Simulation summary

tetragonal TaTiMo (No. 107) / revPBE / DOS within ~0.2 eV of EF 1.397 states/eV per atom / average band velocity magnitude at EF 3.186 10⁵ m/s
tetragonal HfNi3H4 (No. 121) / r2SCAN / ρ_calc 9.75 g/cm^3 / formation energy with respect to competing phases 18 meV per atom / atomization energy per atom 3.97 eV atom⁻¹ / total DOS at the Fermi energy 0.16 per eV per atom
CuCl2 (I41/a) / r2SCAN+rVV10 / theoretical direct band gap 0.95 eV
trigonal RuRh (No. 164) / r2SCAN (remark: doubtful: it includes the strain energy of another functional's geometry) / E_f 0.0 eV atom⁻¹
hexagonal molybdenum phosphide (No. 187) / r2SCAN / bulk resistivity at room temperature 11 uOhm cm
trigonal calcium chloride iodide (No. 156) / r2SCAN+rVV10 / volume per atom 33 Å³/atom
YZrSb (I4/mmm) / r2SCAN / E_f -0.9 eV atom⁻¹
rhombohedral LiAsTe2 (No. 166) / an optimally tuned hybrid with spin-orbit coupling / theoretical band-gap energy 1.0 eV
rhombohedral TiTa4N5 (No. 166) / r2SCAN (remark: the magnetic order is undecided) / largest local moment 0.50 μB / saturation magnetisation μ_0M_s 0.09 T / magnitude of the spin polarization at the Fermi level 66 % / min(E_non-FM) − EFM 0.0 meV per magnetic atom
ZrMoSb4 (Cm) / r2SCAN / volume per atom 23 Å³/atom
hexagonal CaEu2H6 (No. 189) / r2SCAN+rVV10 / largest local moment 6.59 μB / saturation magnetisation μ_0M_s 1.45 T / min(E_non-FM) − EFM 8 meV per magnetic atom
Ge3Se2Br2 (Pc) / r2SCAN+rVV10 / net magnetization 0.0 μB per atom
monoclinic Na2HgTiO4 (No. 13) / r2SCAN / bulk elastic modulus 77 GPa
trigonal iridium ditelluride (No. 164) / anisotropic Eliashberg theory in PBEsol / superconducting transition temperature from anisotropic Eliashberg theory 3.8 K
Zr2CCl2 (P-3m1) / r2SCAN / net magnetization 0.0 μB per atom
tetragonal ReGaSi (No. 129) / r2SCAN+rVV10 / volume per atom 14 Å³/atom
rock-salt calcium sulfide / PBE / theoretical band-gap energy 2.4 eV [experiment: band gap = 4.43 eV (NaCl type, single crystal, 2 K, indirect, X conduction band to Gamma valence band)]
rhombohedral SbBO3 (No. 146) / PBE / net magnetization 0.0 μB per atom
bixbyite In2O3 (Ia-3) / r2SCAN / εs 11
orthorhombic ScNbNi6 (No. 25) / r2SCAN / width of the hyperbolic energy window 0.00 eV / C*ab 2 / CIE L* 81 / red–green coordinate a* -1 / CIE b* 2 / lowest principal plasma energy 2.99 eV
cubic PtGeS (No. 198) / HSE06 / theoretical band-gap energy 1.6 eV
TiC/HfO2/SiO2 MOS structure (t_HfO2 = 3 nm, t_SiO2 = 0.7 nm) containing 3 oxygen-plane and 4 contact-plane vacancies plus 2 second-plane O / LDA / threshold voltage Vth 0.435 V / common logarithm of the gate leakage current per unit area -10.3 A/cm² / channel charge per unit area 3.03 10¹²/cm² / Φm,eff 4.66 eV / W_sep 9.83 J m⁻²
orthorhombic TcCdB4 (No. 55) / r2SCAN / volume per atom 10 Å³/atom
rhombohedral sodium lanthanum sulfide (No. 166) / PBEsol / C33 49.95 GPa / C44 21.00 GPa / Poisson's ratio νH in the Hill approximation 0.252 / longitudinal wave velocity of the polycrystalline aggregate 4.439 km s⁻¹ / aggregate shear-wave velocity VS 2.556 km s⁻¹ / Debye temperature derived from elastic moduli 289.9 K
Fe3VO6 (Cm) / r2SCAN+U+rVV10 / volume per atom 11 Å³/atom
BaAgIn (P-6m2) / r2SCAN / shear modulus G 13 GPa / elastic modulus (E) 35 GPa
monoclinic Cs2AgH3 (No. 12) / r2SCAN / net magnetization 0.0 μB per atom
hexagonal UPtGa (No. 189) / r2SCAN / volume per atom 20 Å³/atom
cubic ordered Cs0.5Na0.5Cl (No. 225) / r2SCAN+rVV10 / ρ_calc 3.24 g/cm^3 / formation energy with respect to competing phases 212 meV per atom / atomization energy per atom 3.17 eV atom⁻¹
orthorhombic Ca3Au (No. 62) / r2SCAN / E_f -0.5 eV atom⁻¹
triclinic MgZn2V3O8 (No. 2) / r2SCAN+U / volume per atom 10 Å³/atom
tetragonal copper(II) selenide (No. 129), sheet, 3 layers / PBE+D3(BJ) / cleaving energy 0.8 J m⁻²